DFT results

| formula | space group | case | method | result | experiment |
|---|---|---|---|---|---|
| NaGeO2F | Pna21, #33 | - | r²SCAN | mass per unit volume 4.66 g/cm^3; atomization energy per atom 4.40 eV per atom | - |
| SrNi4Si4 | P42/nmc, #137 | - | r²SCAN | mass per unit volume 5.70 g/cm^3; energy above the convex hull of competing phases 60 meV per atom; atomization energy per atom 4.82 eV per atom; N(E_F) 0.36 per eV per atom | - |
| ThCr2Si2-type TlCo2S2 | I4/mmm | - | GGA-PBE | ΔE_f -0.35 eV per atom | - |
| Al2W3O12 | R3 | - | r²SCAN | mass per unit volume 4.60 g/cm^3; energy above the convex hull of competing phases 50 meV per atom; atomization energy per atom 6.39 eV per atom | Al2W3O12 (Pbcn): density 5080 kg/m³ |
| Chevrel-phase AgMo6S8 | - | - | r²SCAN | V/N 18.3 Å3/atom | - |
| HfZnAs2 | P3m1, #156 | - | HSE | ΔE_f -0.61 eV per atom | - |
| Cs3BrCl2 | P-3m1, #164 | - | DFT-LDA | V/N 32.6 Å3/atom | - |
| ZnHgSeTe | R3m, #160 | neutral Hg vacancy, 28-atom cell | GGA-PBE | mean outward NN displacement Δr around the defect -0.372 Å; largest host-atom relaxation distance 0.471 Å | - |
| B6O | R-3m | - | PBE+D3 | average electron effective mass 0.34 m0 | - |
| Li2SnTeO6 | R3, #146 | - | r²SCAN | average electron effective mass 0.49 m0 | - |
| PdRuCo8 | P2/c, #13 | 2 + 2 superlattice | GGA-PBEsol | magnetic moment per atom 1.32 μ_B/atom | - |
| Tc2OsC | P-3m1 | - | r²SCAN | magnetic moment per atom 0.00 μ_B/atom | - |